Calculated properties

hybrid DFT (HSE06) gives NiAsTe (No. 14) a calculated band gap Eg of 0.00 eV.
hybrid DFT (HSE06) gives moganite (SiO2) (No. 15) (+3% uniaxial strain along [100]) a calculated band gap Eg of 7.66 eV. Experiment gives unstrained SiO2 (phase not stated) a band gap of 9.0 eV (300 K).
hybrid DFT (HSE06) predicts that ordered Mg0.5Zn0.5S0.75Se0.25 (No. 156) (on the lattice of Cd2Zn2S3Se) has a calculated band gap Eg of 2.98 eV.
N12 gives Sc3Ti5N8 (No. 166) (+2% uniaxial strain along [1-100], other dimensions held) a calculated band gap Eg of 0.00 eV.